Calculated properties

Ga2SnSi3O11 [#1] by HSE06+D3(BJ) -> bulk modulus B 50 GPa